DFT results

monoclinic NaAuI₃ in C2/m, (010) surface, 8.1 Å thin film / mBEEF / calculated minimum direct band gap 1.388 eV
ZnCd2Al3Bi3Se3 in Cm / HSE12 / calculated minimum direct band gap 0.555 eV